Computed values

## hexagonal Fe7C3 in #186
r2SCAN results
magnetic moment: 1.49 μ_B/atom

## rhombohedral Hf2VFe3 in #166
r2SCAN results
magnetic moment: 0.65 μ_B/atom

## rhombohedral Ag2Zn(CO3)2 in #148
r²SCAN+rVV10 results
magnetic moment: 0.00 μ_B/atom

## orthorhombic Cr2MnFe in #47
r2SCAN results
magnetic moment: 0.75 μ_B/atom

## orthorhombic GdIn in #47
r2SCAN results
magnetic moment: 0.00 μ_B/atom

## trigonal Pb4AsP3 in #147
r²SCAN+rVV10 results
magnetic moment: 0.00 μ_B/atom

## La2YSi2 in P4/mbm
r2SCAN results
magnetic moment: 0.19 μ_B/atom

## Cr3Sn2Se8 in C2/m
r2SCAN results
magnetic moment: 0.00 μ_B/atom

## triclinic Co3O2(TeO3) in #2
r²SCAN+U+rVV10 results
magnetic moment: 0.00 μ_B/atom

## trigonal AgMnSe2 in #164, (10-10) surface plane, d_slab = 9.8 Å
r²SCAN+rVV10 results
magnetic moment: 1.00 μ_B/atom

## NdTeF in P4/nmm
HSE06 results
remark: 4f moments left out
magnetic moment: 0.00 μ_B/atom

## rhombohedral CsOsF6 in #166, strained +3.6% in shear between [1-100] and [11-20]
SOGGA results
magnetic moment: 0.38 μ_B/atom